crystal, symmetry, method, remark, result
Tl8Ru8O27, P-4m2, DFT-r2SCAN, -, magnetic moment 0.00 μB per formula unit
PbMg26Se27, Fm-3m, r²SCANh, -, total magnetic moment 0.00 μB/formula unit
caesium peroxide, Immm, r²SCAN+rVV10, -, magnetic moment 0.00 μB per formula unit
BeCoF6, R-3, r²SCAN+U, -, magnetic moment 0.00 μB per formula unit
BiAlO3, Pcca, DFT-r2SCAN, -, net magnetic moment 0.00 μB/formula unit
NaPt2Se3, P63mc, r²SCAN+rVV10, -, total magnetic moment 0.00 μB per formula unit
LuZnSn, P63/mmc, DFT-r2SCAN, -, net moment 0.00 μB per formula unit
Ta3Ir2Si3, Cmcm, DFT-PBE, -, total magnetic moment per formula unit 0.00 μB
RbSrVO4, Cmcm, DFT-PBE, -, total magnetic moment 0.00 μB per formula unit
NaPtSb, P213, DFT-r2SCAN, -, magnetic moment 0.00 μB per formula unit
half-Heusler titanium cobalt antimonide, -, HSEsol, -, magnetic moment per formula unit 0.00 μB
NaCuO2, Cmcm, BEEF-vdW, -, total spin moment 0.00 μB per formula unit
BiInWO6, Pna21, DFT-r2SCAN, -, magnetic moment 0.00 μB per formula unit
Fe2PtCo, Pmmm, BLYP, another spin order may be lower, net magnetic moment 7.30 μB/formula unit
lithium metagermanate, C2/c, DFT-r2SCAN, -, net moment per formula unit 0.00 μB
Cs3GaSe3, P21/c, r²SCAN+rVV10, -, magnetic moment 0.00 μB/formula unit
Ag2Ta2Se5, P-1, r²SCAN+rVV10, -, magnetic moment 0.00 μB/formula unit
Zr2Pd3Cu, P4mm, DFT-r2SCAN, -, net moment 0.00 μB per formula unit
NbFe4Co, F-43m, GAM, -, net magnetic moment per formula unit 10.91 μB
Pd8Pt4Te5, I4/m, DFT-r2SCAN, -, magnetic moment 0.00 μB per formula unit
CuPI5, P3, HSE06+D3, -, net magnetic moment per formula unit 0.00 μB
KGaTe2, C2, r²SCAN+rVV10, -, net moment 0.00 μB per formula unit
monoclinic double perovskite La2MgHfO6, -, DFT-r2SCAN, -, net magnetic moment 0.00 μB per formula unit
MgZr4O9, P4/n, DFT-HSE06, -, magnetic moment per formula unit 0.00 μB